Computed values

With r²SCAN+rVV10, we obtain for orthorhombic Co₂Sb₂Se₅ (Pmn2₁, #31) a unit cell volume (72 atoms) of 1524 Å³ and a volume per atom of 21.16 Å³.

With PBEsol+D3(BJ), we obtain for rhombohedral GaIn₃P₄ (R3m, #160) a unit-cell volume (hexagonal axes) of 571.0 Å³, a number of formula units Z of 3 and a volume per atom of 23.79 Å³.

Calculations on orthorhombic InAsSe (Pnma, #62) with r²SCAN+rVV10 yield a volume of the unit cell (Z = 4) of 318.0 Å³ and a volume per atom of 26.50 Å³.

Calculations on trigonal Sc₂H₂FBr₃ (P3m1, #156) with DFT-LDA yield a unit-cell volume of 124.1 Å³ and a number of formula units Z of 1.